Task: estimate the DFT (r2SCAN) result for BaAlZn2Ga2 (space group P-3m1).
Answer: theoretical density 5.607 g/cm^3, mean nearest-neighbour distance 2.738 Å, a 4.376 Å, unit cell dimension c 7.759 Å and average of the 12 shortest interatomic distances from the Al site 2.907 Å

Experimentally, LaNbO4 (C2/c) has a refractive index of 2.2 (at 589 nm, greatest principal value).
Task: estimate the DFT (r2SCAN) result for lanthanum orthoniobate (LaNbO4) (space group Cmc2_1).
Answer: average electronic part of the relative permittivity 5.006 and isotropically averaged refractive index n(λ → ∞) 2.237

Q: What does DFT (r2SCAN) give for Hf2PdPt3 (space group P4mm)?
A: The Hf 5d PDOS per atom integrated over occupied states is 2.9, the normalized first moment of the occupied Hf 5d projected density of states about E_F is -2.93 eV, the Pd 4d PDOS per atom integrated over occupied states is 9.3, the normalized first moment of the occupied Pd 4d projected density of states about E_F is -2.86 eV, the Pt 5d PDOS per atom integrated over occupied states is 9.0 and the normalized first moment of the occupied Pt 5d projected density of states about E_F is -3.09 eV.

Q: What does hybrid DFT (HSE06) give for C18H6F10 (space group P-1)?
A: The calculated VBM–CBM gap is 2.34 eV.